Computed values

hexagonal Mo1 Sb2 Zr6 (space group P-62m)
functional: DFT (r2SCAN)
(ρλ)_max (worst transport axis): 43.1 ×10⁻¹⁶ Ω m²

monoclinic strontium metaniobate, Tb replacing Sr (TbSr), optimal growth conditions for forming the defect
functional: r2SCAN with HSE06 band edges
remark: further charges may be stable
formation energy with the Fermi level at midgap: -1.42 eV

triclinic C₁₈H₃₆F₆N₄NiO₆S₄ (space group P-1)
functional: r2SCAN+rVV10
avg. Bader charge (F): -0.68 e

monoclinic Ag2 Al3 Cu3 Ni2 (space group Cm), pressurized to 12 GPa
functional: EAM (force field)
remark: doubtful: this method may have relaxed the cell to another structure than the given one
volume: 13.5 Å3/atom

tetragonal B1 Ir2 Mg1 Ni1 (space group P4/mmm)
functional: DFT (r2SCAN)
formation energy per atom: -0.32 eV/atom

monoclinic Ge1 In1 S4 Y1 (space group P2₁)
functional: r2SCAN+rVV10
remark: without LO-TO splitting
maximum zone-center phonon frequency (no LO-TO splitting): 414 cm^-1

PtS2 on PtTe2
functional: r2SCAN+rVV10 with HSE06 band edges
remark: this method failed a lab check: barrier for holes
valence band offset Ev(bottom layer) − Ev(top layer): 2.16 eV

tetragonal Ga1 Hf1 Rh6 (space group P4/mmm)
functional: rev-vdW-DF2
near-Fermi-level density of states (DOS, window half-width ≈ 0.2 eV): 0.847 states/eV per atom

triclinic C₆H₁₂FeN₈O₈ (space group P-1)
functional: r2SCAN+rVV10
elastic constant C24: 1.0 GPa
elastic constant C25: 4.0 GPa
elastic constant C26: -29.4 GPa
elastic constant C34: 6.2 GPa
elastic constant C35: 12.5 GPa
elastic constant C36: 4.1 GPa

triclinic Fe3 Mn3 O16 Te2 (space group P1)
functional: r2SCAN+U
first-neighbor distance r(Mn–O): 1.84 Å
first-neighbor distance r(Te–O): 1.89 Å
first-neighbor distance r(Fe–O): 1.94 Å

CsTlMnCl4 (space group P4/nmm)
functional: r2SCAN+U+rVV10
formation energy per atom: -1.72 eV/atom

trigonal Rh2 S6 Sn1 Tl2 (space group P-31m)
functional: DFT (r2SCAN)
calculated bandgap: 0.73 eV

cubic Ga3 Hf1 (space group Pm-3m)
functional: DFT (r2SCAN)
interband contribution to ε2 at 0.5 eV: 73
interband contribution to ε2 at 0.75 eV: 55
interband contribution to ε2 at 1 eV: 38
interband contribution to ε2 at 1.25 eV: 28
interband contribution to ε2 at 1.5 eV: 20
interband contribution to ε2 at 2 eV: 14

tetragonal NbP(001) deposited on tetragonal Ti₅Se₄(110)
functional: r2SCAN+rVV10
shortest interfacial contact distance: 2.54 Å

HgCd4SeTe4 (space group R3m), +0.75% biaxial strain in the (0001) plane
functional: Stillinger-Weber (force field)
min. optical phonon freq. at Γ (imag. as negative): 28.28 cm^-1

BaThBr6 (space group Pmma), interstitial H
functional: DD-RSH-CAM
(−/+) thermodynamic transition level above the valence band edge: 2.92 eV
(−/+) thermodynamic transition level below the conduction band edge: 2.15 eV

Li2Si2O5 (space group Pbcn)
functional: DFT (r2SCAN)
energy separation between the two highest valence bands: 0.00 eV

alpha-zirconium tungstate, hole transport
functional: r2SCAN + spin-orbit coupling
remark: The holes are so heavy that they may hop rather than move in bands, which the calculation assumes
highest power factor normalised by the relaxation time at 300 K: 9.2 ×10¹⁰ W/(m K² s)
highest power factor normalised by the relaxation time at 600 K: 8.7 ×10¹⁰ W/(m K² s)
highest power factor normalised by the relaxation time at 900 K: 7.5 ×10¹⁰ W/(m K² s)

rhombohedral Na1 Se2 Sm1 (space group R-3m), Zr replacing Sm (ZrSm)
functional: r2SCAN+rVV10 with HSE06 band edges
remark: further charges may be stable
emission FWHM at 300 K for hole capture in charge state 0: 0.30 eV

calcite-type gallium orthoborate (space group R-3c), at 300 kelvin
functional: DFT (r2SCAN)
intragranular κ_lat along the a axis (grain size 100 nm): 12 W m-1 K-1
lattice thermal conductivity κL of an individual 100 nm crystallite along the b axis: 12 W m-1 K-1
c-axis lattice thermal conductivity of a single 100 nm grain: 10 W m-1 K-1

CuAl(SO4)2 (space group C2/m)
functional: r2SCANh
calculated bandgap: 4.32 eV

orthorhombic Be1 Ir1 Sb1 Se2 (space group Pca2₁)
functional: r2SCAN+rVV10
bulk elastic modulus: 116 GPa

C11H23Cl2NSi2Ti (space group P-1)
functional: r2SCAN+rVV10
⟨V_Bader⟩(N): 17.7 Å3
⟨V_Bader⟩(H): 6.8 Å3
⟨V_Bader⟩(Ti): 8.7 Å3
⟨V_Bader⟩(Si): 4.2 Å3
⟨V_Bader⟩(C): 12.4 Å3
⟨V_Bader⟩(Cl): 32.4 Å3

TiFe2Zn (space group P4/mmm)
functional: DFT (r2SCAN)
reflectivity at 450 nm: 51 %
reflectivity at 550 nm: 58 %
reflectivity at 633 nm: 57 %
reflectivity at 650 nm: 57 %